First-principles data

When C18H18N8NiO2 (#2) is calculated with r2SCAN+rVV10, the on-site magnetic moment m_Ni is 1.65 μ_B. We ran r2SCAN with HSE06 band edges on a native Sr interstitial in SrWO4 (strontium tungsten oxide) (#125) (remark: further charges may be stable) and found that its emission FWHM at room temperature for hole capture in charge state +1 is 0.68 eV. We ran r²SCAN on Sr10TiRu4O20 (#139) and found that its average Bader volume of Sr is 16.3 Å³, its average Bader volume of Ti is 6.7 Å³, its average Bader volume of Ru is 10.2 Å³ and its average Bader volume of O is 13.4 Å³. We ran r²SCAN on Cu3TaTeSe2S (Cm) and found that its copper phonon band centre is 130 1/cm, its tantalum phonon band centre is 158 1/cm, its tellurium phonon band centre is 123 1/cm, its selenium phonon band centre is 163 1/cm and its sulfur phonon band centre is 277 1/cm. We ran r2SCAN+rVV10 on PbThF6 (#13) and found that its atomic volume is 15.6 Å³ per atom. When SnTaV3O12 (#161) is calculated with r²SCAN (remark: signs depend on the cell's orientation), the ionic Pockels tensor component r33^ion is 7.29 pm/V, the ionic Pockels tensor component r51^ion is 4.30 pm/V, the ionic Pockels tensor component r13^ion is 3.91 pm/V and the ionic Pockels tensor component r22^ion is 0.87 pm/V. We ran r²SCAN on Co6Ni8Pt (#148) and found that its E_f is 0.00 eV atom⁻¹. We ran PBEsol on Rh2PdAl (#123) (on the lattice of Rh2CuAl) and found that its lowest zone-center optical phonon frequency (negative if imaginary) is 47.22 1/cm.